Computed values

compound; symmetry; theory; remark; result
Al2O3; Pbca; r²SCAN; -; "1D u_rms(Al) at 0 K 0.041 Å; 1D u_rms(O) at 0 K 0.047 Å"
SnRhTiLi; F-43m, cubic; DFT-LDA; -; "Hill shear modulus 69.25 GPa; Hill-averaged Young's modulus 180.3 GPa; elastic constant C11 208.9 GPa; elastic constant C12 122.8 GPa; elastic constant C44 95.21 GPa"
PbSnSi8Ge8C2; P1, triclinic; GGA-PBEsol; -; mean atomic volume 20 Å³/atom
Ti2MgHfP2; I4mm, tetragonal; DFT-LDA; doubtful: the average over energy may be far from the value at the Fermi level itself, and can even change the other way; average DOS within approximately ±0.2 eV of the Fermi level 0.936 states/eV per atom
MoO8N2; P2_1/c, monoclinic; r2SCAN+rVV10 shifted to the HSE06 gap; -; "refractive index n for 589 nm light polarised at 22° to the c axis 1.90; refractive index n along [010] at λ = 589 nm 1.93; n (λ = 589 nm, E at 44° to a) 2.01"
Y2PtGeRu2O12; P312, trigonal; r2SCAN+rVV10; -; "energy gain ΔE of the spin-spiral (SS) state vs. the lowest collinear state 1.5 meV per magnetic atom; twist rate of the spin spiral 477 ° per nm; spin-spiral period 8 Å; deviation from collinearity of the nearest mutually rotated spins in the spin spiral 34 °"
GaY4SiN; Cmcm, orthorhombic; r²SCAN; -; "distance between the nearest yttrium and nitrogen atoms 2.29 Å; distance between the nearest yttrium and gallium atoms 2.97 Å; distance between the nearest yttrium and silicon atoms 2.98 Å"
SrGeO3; Pm-3m; r²SCAN; without LO-TO splitting; highest optical phonon frequency at Γ 615 cm⁻¹